Calculated properties

Formula & Symmetry & Method & Result \\
\hline
ordered Cs0.5Rb1.5KBi & #156 & r²SCAN+rVV10 & electron effective mass in the ab plane 0.15 mₑ; effective electron mass in the c direction 0.12 mₑ \\
CsPbTbCl6 & #149 & r²SCAN+rVV10 & electron effective mass in the ab plane 2.5 mₑ; effective electron mass in the c direction 3.0 mₑ \\
TlInGa2Br8 & #119 & r²SCAN+rVV10 & electron effective mass in the ab plane 0.46 mₑ; effective electron mass in the c direction 47 mₑ \\
Cs2VTe3 & #63 & r²SCAN+rVV10 & effective electron mass in the c direction 0.62 mₑ; electron effective mass me* along the a direction 23 mₑ; effective mass of electrons along the crystallographic b axis 39 mₑ \\